Computed values

| Compound | Symmetry | Method | Result |
|---|---|---|---|
| La3IrSb | Pnma | r2SCAN+rVV10 | per-atom electron population of the occupied Sb(5s) states 1.5; Sb 5s-band center vs. EF (occupied states) -9.20 eV; per-atom electron population of the occupied Sb(5p) states 3.7; Sb 5p-band center vs. EF (occupied states) -2.41 eV |
| triclinic C12H11N5O6S | P-1 | r2SCAN+rVV10 | per-atom electron population of the occupied N(2p) states 3.3; normalized first moment of the occupied N 2p projected density of states about the VBM -4.80 eV; per-atom electron population of the occupied S(3p) states 1.5; normalized first moment of the occupied S 3p projected density of states about the VBM -7.39 eV |
| orthorhombic ZnV3O8 | Iba2 | r2SCAN+U | per-atom electron population of the occupied Zn(3d) states 9.9; normalized first moment of the occupied Zn 3d projected density of states about the VBM -5.29 eV; per-atom electron population of the occupied V(3d) states 2.9; normalized first moment of the occupied V 3d projected density of states about the VBM -4.28 eV; per-atom electron population of the occupied O(2p) states 4.8; normalized first moment of the occupied O 2p projected density of states about the VBM -3.79 eV |
| tetragonal MnCoSi2 | P4/mmm | DFT (r2SCAN) | per-atom electron population of the occupied Mn(3d) states 6.3; Mn 3d-band center vs. EF (occupied states) -2.13 eV; per-atom electron population of the occupied Co(3d) states 8.1; Co 3d-band center vs. EF (occupied states) -2.69 eV; per-atom electron population of the occupied Si(3p) states 2.8; Si 3p-band center vs. EF (occupied states) -5.83 eV |
| orthorhombic Tb3Pt2Ga9 | Immm | DFT (r2SCAN) | per-atom electron population of the occupied Tb(5d) states 2.2; Tb 5d-band center vs. EF (occupied states) -2.66 eV; per-atom electron population of the occupied Pt(5d) states 8.9; Pt 5d-band center vs. EF (occupied states) -3.92 eV; per-atom electron population of the occupied Ga(4s) states 1.0; Ga 4s-band center vs. EF (occupied states) -7.05 eV |
| Bi3AlO6 | Cmc21 | DFT (r2SCAN) | per-atom electron population of the occupied Bi(6s) states 1.8; normalized first moment of the occupied Bi 6s projected density of states about the VBM -8.10 eV; per-atom electron population of the occupied Bi(6p) states 1.3; normalized first moment of the occupied Bi 6p projected density of states about the VBM -3.69 eV; per-atom electron population of the occupied Al(3p) states 0.7; normalized first moment of the occupied Al 3p projected density of states about the VBM -3.64 eV |
| O3-potassium chromite | - | r2SCAN+U | per-atom electron population of the occupied K(3p) states 5.9; normalized first moment of the occupied K 3p projected density of states about the VBM -13.81 eV; per-atom electron population of the occupied Cr(3d) states 4.1; normalized first moment of the occupied Cr 3d projected density of states about the VBM -2.16 eV; per-atom electron population of the occupied O(2p) states 5.1; normalized first moment of the occupied O 2p projected density of states about the VBM -3.19 eV |
| orthorhombic YPd2Bi | Pmmn | DFT (r2SCAN) | per-atom electron population of the occupied Y(4d) states 2.0; Y 4d-band center vs. EF (occupied states) -3.02 eV; per-atom electron population of the occupied Pd(4d) states 9.4; Pd 4d-band center vs. EF (occupied states) -3.15 eV; per-atom electron population of the occupied Bi(6s) states 1.7; Bi 6s-band center vs. EF (occupied states) -11.65 eV |
| tetragonal Tl2CdI2F2 | I4/mmm | r2SCAN+rVV10 | per-atom electron population of the occupied Tl(6s) states 1.9; normalized first moment of the occupied Tl 6s projected density of states about the VBM -3.66 eV; per-atom electron population of the occupied Tl(6p) states 0.8; normalized first moment of the occupied Tl 6p projected density of states about the VBM -2.91 eV; per-atom electron population of the occupied Cd(4d) states 10; normalized first moment of the occupied Cd 4d projected density of states about the VBM -7.68 eV |
| monoclinic Y6As3PSe2 | C2/m | DFT (r2SCAN) | per-atom electron population of the occupied Y(4d) states 2.0; per-atom electron population of the occupied As(4s) states 1.5; As 4s-band center vs. EF (occupied states) -11.29 eV; per-atom electron population of the occupied As(4p) states 4.0; As 4p-band center vs. EF (occupied states) -3.15 eV; per-atom electron population of the occupied P(3p) states 4.0 |
| monoclinic Sc5NbN6 | C2/m | DFT (r2SCAN) | per-atom electron population of the occupied Sc(3d) states 1.5; Sc 3d-band center vs. EF (occupied states) -4.04 eV; per-atom electron population of the occupied Nb(4d) states 3.1; Nb 4d-band center vs. EF (occupied states) -4.59 eV; per-atom electron population of the occupied N(2p) states 4.2; N 2p-band center vs. EF (occupied states) -4.38 eV |
| tetragonal La2Pt5B | I4mm | DFT (r2SCAN) | per-atom electron population of the occupied B(2p) states 2.5; B 2p-band center vs. EF (occupied states) -4.42 eV |
| Sc2TiAlN | P4/mmm | DFT (r2SCAN) | per-atom electron population of the occupied N(2p) states 4.2; N 2p-band center vs. EF (occupied states) -4.77 eV |
| BaS2 | I4/mcm | r2SCAN+rVV10 | per-atom electron population of the occupied Ba(5p) states 6.0; normalized first moment of the occupied Ba 5p projected density of states about the VBM -12.74 eV; per-atom electron population of the occupied S(3p) states 4.8; normalized first moment of the occupied S 3p projected density of states about the VBM -2.86 eV |
| tetragonal Co2Rh9Ir | P4/mmm | DFT (r2SCAN) | per-atom electron population of the occupied Co(3d) states 7.5; Co 3d-band center vs. EF (occupied states) -2.88 eV; per-atom electron population of the occupied Rh(4d) states 8.2; Rh 4d-band center vs. EF (occupied states) -3.07 eV; per-atom electron population of the occupied Ir(5d) states 7.8; Ir 5d-band center vs. EF (occupied states) -3.64 eV |
| La2PdSi2 | C2/m | DFT (r2SCAN) | per-atom electron population of the occupied La(5d) states 2.1; La 5d-band center vs. EF (occupied states) -2.31 eV; per-atom electron population of the occupied La(4f) states 0.2; La 4f-band center vs. EF (occupied states) -1.74 eV; per-atom electron population of the occupied Pd(4d) states 9.2; Pd 4d-band center vs. EF (occupied states) -3.58 eV |
| monoclinic Eu2Ni2Al3 | C2/m | DFT (r2SCAN) | per-atom electron population of the occupied Eu(5d) states 1.8; Eu 5d-band center vs. EF (occupied states) -2.30 eV; per-atom electron population of the occupied Eu(4f) states 6.8; Eu 4f-band center vs. EF (occupied states) -0.41 eV; per-atom electron population of the occupied Ni(3d) states 8.9; Ni 3d-band center vs. EF (occupied states) -1.98 eV |
| HfFeB2 | Pnma | DFT (r2SCAN) | per-atom electron population of the occupied Hf(5d) states 3.0; Hf 5d-band center vs. EF (occupied states) -3.33 eV; per-atom electron population of the occupied Fe(3d) states 6.7; Fe 3d-band center vs. EF (occupied states) -2.88 eV; per-atom electron population of the occupied B(2p) states 2.7; B 2p-band center vs. EF (occupied states) -4.58 eV |
| hexagonal V2Rh3Ir3 | P-6m2 | DFT (r2SCAN) | per-atom electron population of the occupied V(3d) states 3.8; V 3d-band center vs. EF (occupied states) -2.35 eV; per-atom electron population of the occupied Rh(4d) states 8.2; Rh 4d-band center vs. EF (occupied states) -3.35 eV; per-atom electron population of the occupied Ir(5d) states 7.8; Ir 5d-band center vs. EF (occupied states) -3.71 eV |
| tetragonal Tl2Ag2TiS4 | P4_2/mcm | r2SCAN+rVV10 | per-atom electron population of the occupied Tl(6s) states 1.9; normalized first moment of the occupied Tl 6s projected density of states about the VBM -4.75 eV; per-atom electron population of the occupied Tl(6p) states 0.9; per-atom electron population of the occupied Ag(4d) states 9.7; normalized first moment of the occupied Ag 4d projected density of states about the VBM -3.87 eV; per-atom electron population of the occupied Ti(3d) states 2.8 |
| monoclinic Pd8PtAs2 | C2/m | DFT (r2SCAN) | per-atom electron population of the occupied As(4p) states 3.3; As 4p-band center vs. EF (occupied states) -5.12 eV |
| Ba2NiPdN | P4/mmm | DFT (r2SCAN) | per-atom electron population of the occupied Ba(5p) states 6.0; Ba 5p-band center vs. EF (occupied states) -13.44 eV; per-atom electron population of the occupied Ni(3d) states 8.6; Ni 3d-band center vs. EF (occupied states) -2.18 eV; per-atom electron population of the occupied Pd(4d) states 9.7; Pd 4d-band center vs. EF (occupied states) -2.09 eV |
| Na2PuSnS4 | P2/m | DFT (r2SCAN) | per-atom electron population of the occupied Pu(6d) states 2.1; per-atom electron population of the occupied Pu(5f) states 5.3; Pu 5f-band center vs. EF (occupied states) -0.80 eV; per-atom electron population of the occupied Sn(5s) states 1.6; Sn 5s-band center vs. EF (occupied states) -5.92 eV; per-atom electron population of the occupied Sn(5p) states 1.7 |
| tetragonal Mg2NiPd | P4/mmm | DFT (r2SCAN) | per-atom electron population of the occupied Ni(3d) states 9.1; Ni 3d-band center vs. EF (occupied states) -1.76 eV; per-atom electron population of the occupied Pd(4d) states 9.6; Pd 4d-band center vs. EF (occupied states) -3.36 eV |